Simulation summary

According to DFT (PBEsol), Mg4AsSe2Cl (I4/mmm, tetragonal) has a unit cell volume (Z = 2) of 325.6 Å³ and a volume per atom of 20.35 Å³.

According to DFT (r2SCAN), Sn6Ge7Si3 (Pm) has a unit cell volume of 426.5 Å³ and a number of formula units Z of 1.

According to DFT (r2SCAN), Y3MgRh4 (R-3m, rhombohedral) has a unit cell volume (hexagonal axes) of 448.6 Å³, a number of atoms in the cell of 24 and a volume per atom of 18.69 Å³.

According to mBEEF, AlPOTe3 (P1, triclinic) has a unit cell volume of 186.5 Å³ and a number of atoms in the cell of 6.

According to Stillinger-Weber (force field), Cd8S3Te5 (P3m1) has a unit cell volume of 485.1 Å³ and a number of formula units Z of 1.

According to DFT (PBEsol), Mn5Pd (P-3m1) (remark: doubtful) has a unit cell volume (Z = 1) of 66.68 Å³.

At the DFT (r2SCAN) level, Ca2AgCoN2 (Pmmm, orthorhombic) shows a unit cell volume (6 atoms) of 96.84 Å³ and a volume per atom of 16.14 Å³.

At the DFT (PBEsol) level, SrPd2Si2 (I4/mmm, tetragonal) shows a unit cell volume (10 atoms) of 180.9 Å³.

At the r2SCAN+U level, Sr2Fe2O5 (Fmmm, orthorhombic) shows a unit cell volume (72 atoms) of 985.7 Å³.

At the hybrid DFT (HSE06) level, ordered Zr0.75Ti0.25O2 (Cmmm, orthorhombic) shows a unit cell volume (24 atoms) of 290.7 Å³.

At the DFT (r2SCAN) level, Ni2C (P42/mnm) shows a unit cell volume (6 atoms) of 57.02 Å³ and a volume per atom of 9.503 Å³.

At the hybrid DFT (HSE06) level, silicon arsenide (I4mm, tetragonal) shows a unit cell volume of 72.92 Å³ and a number of formula units Z of 2.

According to DFT (PBEsol), NbRuCo2 (P4/mmm, tetragonal) has a unit cell volume (Z = 1) of 50.01 Å³.

According to MACE-MPA-0 (machine-learned potential), Hf2ZrGeO8 (Amm2, orthorhombic) has a unit cell volume (24 atoms) of 270.5 Å³.

At the DFT (PBEsol) level, Al8Pb (I4/mmm, tetragonal) shows a unit cell volume (18 atoms) of 325.6 Å³.

According to DFT (r2SCAN), CaZnSiO4·H2O (Cc, monoclinic) has a unit cell volume of 427.2 Å³ and a number of formula units Z of 4.

At the hybrid DFT (HSE06) level, Sc3Rb2CuO6 (C2/m, monoclinic) shows a unit cell volume (Z = 2) of 342.3 Å³.

At the MACE-MPA-0 (machine-learned potential) level, CaLa2SiO6 (R-3, rhombohedral) shows a unit cell volume (hexagonal axes, Z = 3) of 377.4 Å³.

At the LAK level, CaRh2GaSi (I4mm, tetragonal) shows a unit cell volume of 179.9 Å³ and a number of atoms in the cell of 10.

At the DFT (r2SCAN) level, Li3AlB2C2 (P3m1) shows a unit cell volume (8 atoms) of 76.72 Å³.

According to DFT (PBEsol), VWO5 (C2/c, monoclinic) has a unit cell volume (Z = 4) of 405.4 Å³ and a volume per atom of 14.48 Å³.

According to SOGGA, Fe6Co3Ni (Amm2) has a unit cell volume of 216.7 Å³ and a number of atoms in the cell of 20.

At the DFT (r2SCAN) level, Au3InSn3Bi (Pmmm, orthorhombic) shows a unit cell volume (Z = 1) of 200.5 Å³ and a volume per atom of 25.06 Å³.

At the r2SCAN+D3(BJ)-ATM level, Zn5HgO6 (C2/m, monoclinic) shows a unit cell volume of 251.0 Å³ and a number of atoms in the cell of 24.